Q: What does r2SCAN give for a (001)-oriented surface of Hf2MoTl in P4/mmm (remark: on the Hf side of (001), N next to Hf, H to Hf and Mo)?
A: The r2SCAN energy of NH3 fragments coadsorbed on neighboring sites is -2.39 eV.